TiGe₂TaO₆ in Fm3̄m, no. 225 by DFT (PBEsol) => unit cell volume 479.5 Å³, number of atoms in the cell 40
TiAuAl2 in P4/mmm by MS-PBEl => cell volume (Z = 1) 63.17 Å³
Ga₅Sb₄Bi in R3m, no. 160 by PET-OMat-S+D3(BJ) (machine-learned potential) => unit-cell volume (hexagonal axes) 884.4 Å³, number of formula units Z 3
hcp Cu by DFT (r2SCAN) => conventional cell volume 22.99 Å³, number of atoms in the cell 2
hexagonal YGaO₃ in P6₃cm, no. 185 by DFT (r2SCAN) => conventional cell volume (30 atoms) 368.7 Å³
silver zinc oxide (Ag₃ZnO₂) in P31m, no. 157 by DFT (r2SCAN) => unit cell volume (36 atoms) 510.1 Å³, volume per atom 14.17 Å³
silver gold indium oxide (Ag₃AuIn₄O₈) in R3̄m, no. 166 by DFT (PBEsol) => conventional cell volume (hexagonal axes, Z = 3) 702.4 Å³
tantalum niobium phosphide (TaNbP₂) in Pmm2, no. 25 by PET-OMat-S (machine-learned potential) => unit cell volume (8 atoms) 128.5 Å³
B2 PtAl in Pm-3m by rev-vdW-DF2 => cell volume V 29.17 Å³, number of atoms in the cell 2
barium strontium arsenide (Ba₂SrAs₂) in P3̄m1, no. 164 by PET-MAD-S 1.6 (machine-learned potential) => unit-cell volume (Z = 1) 183.3 Å³
magnesium lead hydride (Mg₃PbH₂) in Cmcm, no. 63 by HISS => unit cell volume 384.0 Å³, number of formula units Z 4
rock-salt VC in Fm-3m by GFN1-xTB (tight binding) => volume of the unit cell 70.08 Å³, number of formula units Z 4